Computed values

Compound	Symmetry	System	Functional	Remark	Result
NaAg2YCl6	R3, No. 146	-	r2SCAN+rVV10	-	VB1–VB2 splitting 0.00 eV
Fe4Ge	P-1	-	r²SCAN	-	Fe-3d N(E_F) per eV per Fe atom 0.35; Ge-4s N(E_F) per eV per Ge atom 0.041; Ge-4p N(E_F) per eV per Ge atom 0.27
CaHfSe3	P-1, No. 2	-	HSE06	without LO-TO splitting	maximum zone-center phonon frequency (no LO-TO splitting) 225 cm-1
C4H6PtS6	P21/c, No. 14	1s core orbital of carbon	HSE06	-	core-level binding energy referenced to the VBM 284.10 eV
BeGa2O4	I-4	-	r²SCAN	-	shear modulus G 58 GPa; Young's modulus (Y) 151 GPa
KZn(CO3)F	P-6c2, No. 188	at 300 K	r²SCAN	-	isochoric heat capacity per unit volume 2.29 MJ/(m³ K)
MnFeNiGa	F-43m, No. 216	at 10 GPa	HSE06	doubtful	V/N 12.1 A^3/atom
PdAu	R-3m, No. 166	-	r²SCAN	-	density of electronic states g(E) within roughly 0.4 eV on either side of the Fermi level 0.748 states/eV per atom; maximum phonon frequency at Γ (simulation cell) 189.8 cm-1
ordered BaMg1.5Zn0.5Sn2	P-4m2, No. 115	-	r²SCAN	-	total DOS at the Fermi energy calculated with SOC 0.21 per eV per atom
BiIn2WO8	Cmmm, No. 65	-	r²SCAN	-	bare intraband plasma frequency ħω_p 2.87 eV; smallest principal Drude plasma energy ħω_p 0.09 eV; ħω of the lowest plasmon 1.38 eV; interband absorption onset energy 1.77 eV; transparency bandwidth above the plasmon resonance 0.40 eV; solar absorptance α_s (opaque) 73 %
ThB4O8	C2/c	-	r²SCAN	-	dominant Raman mode frequency 82 cm-1; percent of the area under the Raman spectrum due to the strongest band 21; Raman scattering efficiency S of the strongest mode 38 ×10⁻⁹ per cm per sr; total Raman scattering efficiency 180 ×10⁻⁹ per cm per sr; mean ε_∞ 3.58
ScZrP2	R-3m, No. 166	+1.2% uniaxial strain along [0001]	PBEsol	-	calculated bandgap 0.00 eV
defect chalcopyrite ZnAl2Te4 (100) with a fcc Au (100) overlayer	-	-	r2SCAN+rVV10	this method failed a lab check: work of separation	interfacial work of separation 0.97 J m-2
ScCo2As2	P4/nmm, No. 129	-	r²SCAN	-	reflectance at 450 nm 48 %; reflectance at 550 nm 51 %; reflectance at 633 nm 49 %; reflectance at 650 nm 48 %
Sr5Ge3 on β-Ga2O3(100)	-	-	r2SCAN with HSE06 band edges	this method failed its lab check	n-type barrier height -0.07 eV; p-type barrier height 4.25 eV
BiZrTaO6	P-31c, No. 163	-	r²SCAN	-	averaged LO-phonon energy E_LO 65 meV
In2Al5P3As4	R3m	at 2 GPa	SCAN	-	hole effective mass (harmonic mean over directions) 0.278 m₀
Sc6ZnTe2(10-10) surface	P-62m, No. 189	6.7 Å film	HSE06	doubtful: it includes the strain energy of another functional's geometry	surface energy 0.88 J m-2
Rb2SrSnTe4	I-42m	-	r²SCAN	-	effective mass of electrons 0.43 m₀
GaSe	C2/m, No. 12	Sb_Se, site 4i at 0.34 0 0.32	r2SCAN+rVV10 with HSE06 band edges	further charges may be stable	no-phonon line energy for electron trapping by the defect in charge state 0 1.62 eV; E_rel (e⁻ capture at q = 0) 0.31 eV; average phonon energy for electron capture in charge state 0 19 meV; lower bound on the HR factor for electron capture at charge 0 16.6; classical electron capture barrier ΔE_b (initial charge 0) 1.40 eV; emission maximum assuming radiative electron capture by a center of charge 0 1.31 eV
In2STe2	Imm2, No. 44	-	mBEEF	-	formation energy -0.47 eV/atom
KBa7Ir4Ta4O24	P-43m	-	r²SCAN	the magnetic order is undecided	maximum local moment m_max 0.11 Bohr magnetons; saturation magnetization 0.02 T; absolute value of the spin polarization at E_F 55 %; magnetic energy difference ΔE = E_other − E_FM (lowest-energy other order) 2.2 meV per magnetic atom
AgPtScO4	Imma, No. 74	-	r²SCAN	-	mean Bader charge on silver atoms 0.69 e; mean Bader charge on platinum atoms 1.53 e; mean Bader charge on scandium atoms 2.11 e; mean Bader charge on oxygen atoms -1.08 e
Zr4Al3	P6/mmm, No. 191	-	r²SCAN	-	maximum phonon energy 48 meV